DFT results

r²SCAN+rVV10 predicts that Rb2Ba3Cu2Sb2S10 (C2/m, no. 12) has a calculated direct band gap with SOC of 1.56 eV. r2SCAN predicts that ZnTeO4 (Pnc2) has a calculated direct band gap with SOC of 1.10 eV. r²SCAN+rVV10 predicts that GaICl6 (P21) has a calculated direct band gap with SOC of 2.45 eV. r²SCAN+rVV10 gives NaAsI4 (C2/c, no. 15) a calculated direct band gap with SOC of 2.21 eV.